Computed values

We ran r²SCAN on SrCrCoP2 (I-4m2) and found that its orbital-resolved DOS at EF for Sr 4d (eV⁻¹ per Sr atom) is 0.16, its orbital-resolved DOS at EF for Cr 3d (eV⁻¹ per Cr atom) is 0.44, its orbital-resolved DOS at EF for Co 3d (eV⁻¹ per Co atom) is 0.89 and its orbital-resolved DOS at EF for P 3p (eV⁻¹ per P atom) is 0.23.